DFT results

Crystal & Space group & Functional & Result \\
\hline
thallium(I) molybdate (Tl$_2$MoO$_4$) & Fddd, No. 70 & DFT-r2SCAN & volume of the unit cell (Z = 8) 1147 Å³ \\
Ti$_8$Al$_4$CN$_3$ & P-3m1, No. 164 & DFT-PBEsol & volume of the conventional unit cell 209.1 Å³; number of atoms in the cell 16 \\
Na$_3$PaNp$_2$N$_6$ & C2/m, No. 12 & DFT-r2SCAN & cell volume V 365.8 Å³; number of atoms in the cell 24; volume per atom 15.24 Å³ \\
Ca$_6$Se$_5$ & C2/m, No. 12 & DFT-r2SCAN & unit cell volume (Z = 2) 616.4 Å³ \\
Lu$_2$TeSeH$_2$ & P-6m2, No. 187 & DFT-r2SCAN & unit cell volume (Z = 1) 101.2 Å³ \\
MgLaLuO$_4$ & I4mm, No. 107 & SevenNet-0 (machine-learned potential) & unit cell volume (Z = 2) 179.6 Å³ \\
Sb$_4$Te$_3$ & P-3m1, No. 164 & r²SCAN+rVV10 & cell volume V (7 atoms) 237.7 Å³ \\
FeAlGe & P4$_2$/mmc, No. 131 & DFT-r2SCAN & unit cell volume 90.60 Å³; number of atoms in the cell 6 \\
Ba2Mg12Ag5 & R-3m & DFT-r2SCAN & volume of the unit cell (hexagonal axes, Z = 3) 1355 Å³ \\
ZrPd$_2$Hg & Fmmm, No. 69 & PET-OMAD-S (machine-learned potential) & cell volume V 272.7 Å³; number of formula units Z 4 \\
Cs2TiI2Br4 & I4/mmm & r²SCAN+D3(BJ)-ATM & unit cell volume (18 atoms) 666.4 Å³ \\
rhombohedral cesium germanium triiodide & - & DFT-PBE & volume of the unit cell (hexagonal axes) 678.1 Å³; number of formula units Z 3 \\
Hf$_2$ZrTiSe$_8$ & C2/m, No. 12 & r²SCAN+rVV10 & volume of the conventional unit cell 589.7 Å³; number of atoms in the cell 24; volume per atom 24.57 Å³ \\
La$_2$LuY$_3$Bi$_6$ & C2/m, No. 12 & SOGGA & unit cell volume 751.9 Å³; number of atoms in the cell 24 \\
Sn$_2$Ta$_2$Se$_7$Te & Pm, No. 6 & r²SCAN+D3(BJ) & unit-cell volume 299.9 Å³; number of atoms in the cell 12 \\
TaNb$_3$C$_4$ & Pmmm, No. 47 & MACE-MPA-0 (machine-learned potential) & volume of the unit cell 90.96 Å³; number of formula units Z 1; volume per atom 11.37 Å³ \\
Sr2SSe & R3m & DFT-PBEsol & unit cell volume (hexagonal axes) 339.7 Å³; number of formula units Z 3; volume per atom 28.31 Å³ \\
SnPbSSe & P3m1, No. 156 & DFT (LDA) & cell volume (4 atoms) 129.2 Å³ \\
LiScIr$_2$ & Fm-3m, No. 225 & DFT-PBE & unit cell volume (Z = 4) 237.4 Å³ \\
Li2Ga2TiGeO8 & P2221 & DFT-r2SCAN & volume of the conventional unit cell (28 atoms) 282.2 Å³ \\
Na$_4$AgSn$_4$ & I4$_1$/a, No. 88 & DFT-r2SCAN & unit-cell volume (Z = 4) 942.8 Å³ \\
ScPt2Zn & I4/mmm & DFT-HSE06 & cell volume V (8 atoms) 125.5 Å³; volume per atom 15.69 Å³ \\
SbAlP$_2$ & P-4m2, No. 115 & DFT-PBE & volume of the conventional unit cell 101.2 Å³; number of atoms in the cell 4; volume per atom 25.31 Å³ \\
In$_3$Al$_3$N$_5$P & P3m1, No. 156 & PET-MAD-S 1.6 (machine-learned potential) & conventional cell volume 172.2 Å³; number of atoms in the cell 12 \\
magnesium antimonide (Mg$_3$Sb$_2$) & P-3m1, No. 164 & DFT-PBE & cell volume V 132.6 Å³; number of formula units Z 1 \\
CdCu$_3$O$_4$ & Pm-3m, No. 221 & PET-OMat-S (machine-learned potential) & cell volume (8 atoms) 86.49 Å³ \\
BeCd$_5$Se$_6$ & P3m1, No. 156 & DFT-r2SCAN & volume of the unit cell 324.5 Å³; number of atoms in the cell 12 \\
C$_{18}$H$_{16}$ & P2$_1$/c, No. 14 & r²SCAN+rVV10 & unit cell volume 619.5 Å³; number of formula units Z 2; volume per atom 9.110 Å³ \\
ScZnGa$_5$ & P4/mmm, No. 123 & SevenNet-0 (machine-learned potential) & conventional cell volume (7 atoms) 127.7 Å³; volume per atom 18.24 Å³ \\
YRu2AlSi & I4mm & AM05 & volume of the conventional unit cell 169.7 Å³; number of atoms in the cell 10 \\
SnGe$_2$Si$_5$ & I-42m, No. 121 & GFN1-xTB (tight binding) & conventional cell volume 377.2 Å³; number of formula units Z 2 \\
K$_2$SrSnSeS$_3$ & Cc, No. 9 & DFT-r2SCAN & unit cell volume (32 atoms) 913.0 Å³ \\